Simulation summary

Within r2SCAN+rVV10, LiBa2AlSi2 [Ibam] is found to have a unit cell volume of 628.3 Å³ and a number of atoms in the cell of 24. Within r2SCAN, RbNaZn2Sb2 [P-3m1] is found to have a unit cell volume (6 atoms) of 177.4 Å³ and a volume per atom of 29.57 Å³. Within SevenNet-l3i5 (machine-learned potential), Y8FeSb3Te2Se2 [C2/m] is found to have a unit cell volume of 903.7 Å³ and a number of formula units Z of 2. InSbSe3 [R3m] was studied in MACE-MPA-0+D3(BJ) (machine-learned potential), where its unit cell volume (hexagonal axes, Z = 3) equals 383.2 Å³.